{"compound": "TiV7O16", "space_group": "P1, No. 1", "method": "r²SCAN", "ΔE_mix vs. Pbca TiO2 and Pbca VO2 [meV atom⁻¹]": 6.365}